Within optB88-vdW, In3Mg2 (R-3m, rhombohedral) (-3% biaxial strain in the (11-20) plane) is found to have a calculated energy band gap of 0.00 eV.

Within DD-r2SCANH, Bi2MgTe4 (R-3m, rhombohedral) (+3.6% shear strain between [0001] and [1-100]) is found to have a calculated energy band gap of 1.23 eV.

Sc7CI12 (R3, rhombohedral) was studied in r2SCAN+rVV10, where its log-log slope of magnetic moment versus volume equals 1.43 and its bulk modulus B equals 21.9 GPa.

F-43m GaSb(100) on F-43m CdSe(100), fit 3 was studied in r2SCAN+rVV10 with HSE06 band edges, where its valence band offset E_v(GaSb) − E_v(CdSe) equals 1.14 eV.

Within HSE06, MnMg4N4 (P-1, triclinic) is found to have a calculated energy band gap of 1.49 eV.

Cu2As2Se5 (C2/m) was studied in r2SCAN+rVV10, where its reflectance dip wavelength equals 490 nm and its reflectivity at the bottom of the spectral dip equals 27 %.

BaNaP3O6N3H3 (C2/m, monoclinic) was studied in r2SCAN, where its square root of the a-axis mean-square displacement of P at 298 K equals 0.092 Å, its √⟨u_b²⟩ of P at 298 K equals 0.097 Å, its square root of the c-axis mean-square displacement (MSD) of P at 298 K equals 0.091 Å, its square root of the a-axis mean-square displacement of O at 298 K equals 0.117 Å, its √⟨u_b²⟩ of O at 298 K equals 0.126 Å and its square root of the c-axis mean-square displacement (MSD) of O at 298 K equals 0.121 Å.

Within r2SCAN+rVV10, amorphous Si45Al32P23 oxide (remark: a learned potential made the glass; this method failed its lab check; its conductivities tend to be low) is found to have an Allen–Feldman κ at 100 K of 0.447 W m-1 K-1, an Allen–Feldman κ at 150 K of 0.616 W m-1 K-1, an Allen–Feldman κ at 200 K of 0.734 W m-1 K-1, an Allen–Feldman κ at 250 K of 0.820 W m-1 K-1, an Allen–Feldman κ at 400 K of 0.976 W m-1 K-1 and an Allen–Feldman κ at 500 K of 1.03 W m-1 K-1.